crystal & symmetry & method & electronic heat capacity coefficient [mJ/(mol K²)] \\
\hline
L21 NbCo2Ga & - & PBEsol+DMFT & 27.016 \\
orthorhombic vanadium tungsten titanium silicide (VWTi2Si4) & Pmm2, #25 & PBEsol+DMFT & 13.200 \\